Crystal & Space group & Method & Remark & Result \\
\hline
hexagonal RbTi(CO3)2 & P63/mmc & r2SCAN+rVV10 & - & net moment per formula unit 0.00 μB \\
rhombohedral Sr4RuO6 & R-3c & MVS & other calculations of this phase find no net moment & net magnetic moment 2.00 μB per formula unit \\